First-principles data

crystal, symmetry, expt., method, remark, result
trigonal O3Rh4, P321, -, r2SCAN, -, density ρ 9.26 g cm⁻³; energy above the lowest-energy combination of other phases 106 meV per atom; E_coh 4.86 eV/atom; N(EF) 0.42 per eV per atom
WAlZr glass (atomic ratio W:Al:Zr = 58:21:21), -, -, r2SCAN, a learned potential made the glass, density ρ 12.406 g cm⁻³; average number of nearest neighbors per atom 12.463; bond length (mean) 2.926 Å; formation energy per atom (E_form) 0.149 eV/atom
orthorhombic Cr2GeZn, Pmmn, -, r2SCAN, -, density ρ 6.88 g cm⁻³; energy above the lowest-energy combination of other phases 28 meV per atom; E_coh 3.10 eV/atom; N(EF) 0.28 per eV per atom
tetragonal MoO8TiY2, I-4, -, r2SCAN, elastically unstable, density ρ 5.13 g cm⁻³
orthorhombic Ga5Ni3Zr2, Cmc2_1, -, r2SCAN, -, density ρ 7.86 g cm⁻³; energy above the lowest-energy combination of other phases 19 meV per atom; E_coh 4.53 eV/atom; N(EF) 0.36 per eV per atom
amorphous Ti20.5Si6.8La4.8Hf2O65.9, -, -, r2SCAN+rVV10, a learned potential made the glass, density ρ 4.42 g cm⁻³
amorphous Zn73Mg27 oxide, -, -, r2SCAN+rVV10, a learned potential made the glass, density ρ 4.795 g cm⁻³; E 95.647 GPa; mean cationic coordination number ⟨CN⟩ 4.103; bond length (mean) 1.981 Å; formation energy per atom (E_form) -1.865 eV/atom
tetragonal Cu2O2Sr, I4_1/amd, "density 5.54 g/cm³ (single crystal, X-ray density, X-ray diffraction)", r2SCAN+rVV10, -, density ρ 5.70 g cm⁻³; energy above the lowest-energy combination of other phases 38 meV per atom; E_coh 4.72 eV/atom